Computed values

Cr2AlB (P63/mmc), +0.8% uniaxial strain along [11-20]; DFT (LDA); atomic volume: 10.8 Å³/atom